When matlockite lead fluorochloride is calculated with r²SCAN+rVV10, the shear modulus is 23 GPa and the Young's modulus is 61 GPa.

When GaPt$_{5}$ (No. 65) is calculated with r2SCAN, the shear modulus is 64.2 GPa, the Young's modulus is 177 GPa, the Poisson ratio is 0.38, the density is 19.2 g/cm³, the hydrostatic bulk modulus is 250 GPa and the universal anisotropy index is 0.41.

We ran r²SCAN+rVV10 on Sc5Sb2Te (Pnma) and found that its shear modulus is 44 GPa and its Young's modulus is 111 GPa.

We ran r2SCAN on TiRuP (Pnma) and found that its shear modulus is 110 GPa, its Young's modulus is 285 GPa, its Poisson ratio is 0.30, its density is 7.28 g/cm³, its hydrostatic bulk modulus is 231 GPa and its universal anisotropy index is 0.11.

When Sc2Ru5AlSi2 (P4/mbm) is calculated with r2SCAN, the shear modulus is 94.8 GPa, the Young's modulus is 245 GPa, the Poisson ratio is 0.29, the density is 7.63 g/cm³, the hydrostatic bulk modulus is 197 GPa and the universal anisotropy index is 0.22.

We ran r2SCAN on Zn$_{2}$AgBO$_{4}$ (No. 121) and found that its shear modulus is 49 GPa and its Young's modulus is 133 GPa.

We ran r2SCAN on FeV$_{6}$Ge (No. 200) and found that its shear modulus is 94.8 GPa, its Young's modulus is 243 GPa, its Poisson ratio is 0.28, its density is 6.98 g/cm³, its hydrostatic bulk modulus is 186 GPa and its universal anisotropy index is 0.13.

We ran r2SCAN on Pd$_{2}$Ni$_{2}$Zr$_{2}$HfSb$_{4}$ (No. 6) and found that its shear modulus is 38.9 GPa, its Young's modulus is 105 GPa, its Poisson ratio is 0.35, its density is 8.92 g/cm³ and its hydrostatic bulk modulus is 112 GPa.

When SnBaTl$_{2}$Se$_{4}$ (No. 114) is calculated with r²SCAN+rVV10, the shear modulus is 8 GPa and the Young's modulus is 22 GPa.

We ran r2SCAN on Pt$_{2}$RhTi (No. 123) and found that its shear modulus is 135 GPa, its Young's modulus is 344 GPa, its Poisson ratio is 0.28, its density is 15.4 g/cm³, its hydrostatic bulk modulus is 261 GPa and its universal anisotropy index is 0.27.

When GaPt$_{6}$Nb (No. 123) is calculated with r2SCAN, the shear modulus is 89.4 GPa, the Young's modulus is 240 GPa, the Poisson ratio is 0.34, the density is 18 g/cm³, the hydrostatic bulk modulus is 249 GPa and the universal anisotropy index is 0.23.

We ran r2SCAN on TaPaRb$_{2}$O$_{6}$ (No. 225) and found that its shear modulus is 90 GPa and its Young's modulus is 230 GPa.

When Sr$_{2}$SeS (No. 166) is calculated with r²SCAN+rVV10, the shear modulus is 33 GPa and the Young's modulus is 82 GPa.

When Pd$_{2}$LaSrSb$_{2}$ (No. 164) is calculated with r²SCAN+rVV10, the shear modulus is 30.6 GPa, the Young's modulus is 80.7 GPa, the Poisson ratio is 0.32, the density is 7.24 g/cm³, the hydrostatic bulk modulus is 68.0 GPa and the universal anisotropy index is 0.49.

We ran r2SCAN on Ti$_{4}$InN$_{3}$ (No. 194) and found that its shear modulus is 144 GPa and its Young's modulus is 349 GPa.

We ran r2SCAN on SrBaSiO$_{4}$ (No. 19) and found that its shear modulus is 49.5 GPa, its Young's modulus is 125 GPa, its Poisson ratio is 0.26, its density is 5.08 g/cm³, its hydrostatic bulk modulus is 86.8 GPa and its universal anisotropy index is 0.13.

We ran r²SCAN+rVV10 on trigonal Te (P3121) and found that its shear modulus is 15.8 GPa, its Young's modulus is 39.1 GPa, its Poisson ratio is 0.24, its density is 6.19 g/cm³, its hydrostatic bulk modulus is 21.3 GPa and its universal anisotropy index is 5.1. In experiments on it, the shear modulus is 16.7 GPa (A8), the Young's modulus is 41 GPa, the Poisson's ratio is 0.33 (hexagonal), the density is 6.24 g/cm³ (hexagonal (trigonal symmetry), 298 K) and the bulk modulus is 23 GPa (298 K).

When Mg$_{2}$CuLaS$_{4}$ (No. 63) is calculated with r2SCAN, the shear modulus is 37.0 GPa, the Young's modulus is 96.2 GPa, the Poisson ratio is 0.30, the density is 4.08 g/cm³, the hydrostatic bulk modulus is 79.4 GPa and the universal anisotropy index is 0.32.

We ran r2SCAN on AuNb$_{6}$Ta$_{5}$ (No. 71) and found that its shear modulus is 47.3 GPa, its Young's modulus is 131 GPa, its Poisson ratio is 0.38, its density is 12.8 g/cm³, its hydrostatic bulk modulus is 189 GPa and its universal anisotropy index is 0.02.

We ran r²SCAN+rVV10 on Ni$_{7}$Fe$_{5}$ (No. 123) and found that its shear modulus is 98 GPa and its Young's modulus is 255 GPa.

We ran r²SCAN+rVV10 on AgB$_{2}$PO$_{6}$ (No. 15) and found that its shear modulus is 26.5 GPa, its Young's modulus is 66.8 GPa, its Poisson ratio is 0.26, its density is 3.83 g/cm³, its hydrostatic bulk modulus is 38.7 GPa and its universal anisotropy index is 2.0.

When Ru$_{2}$Fe$_{2}$Sr$_{8}$O$_{13}$ (No. 12) is calculated with r²SCAN+U, the shear modulus is 56.7 GPa, the Young's modulus is 144 GPa, the Poisson ratio is 0.27, the density is 5.51 g/cm³, the hydrostatic bulk modulus is 101 GPa and the universal anisotropy index is 0.28.

We ran r2SCAN on LiNaAs$_{2}$S$_{4}$ (No. 1) and found that its shear modulus is 12.8 GPa, its Young's modulus is 32.4 GPa, its Poisson ratio is 0.26, its density is 2.92 g/cm³, its hydrostatic bulk modulus is 22.5 GPa and its universal anisotropy index is 1.2.

When Sr$_{12}$Ba$_{17}$ (No. 160) is calculated with r2SCAN, the shear modulus is 4.2 GPa, the Young's modulus is 10.9 GPa, the Poisson ratio is 0.31, the density is 2.99 g/cm³, the hydrostatic bulk modulus is 9.4 GPa and the universal anisotropy index is 0.57.